DyPaO4 in R-3m was studied in DFT (r2SCAN), where its volume of the unit cell (hexagonal axes) equals 233.1 Å³ and its number of formula units Z equals 3.
1T-hafnium(IV) selenide was studied in r2SCAN+rVV10, where its volume of the unit cell (3 atoms) equals 75.66 Å³.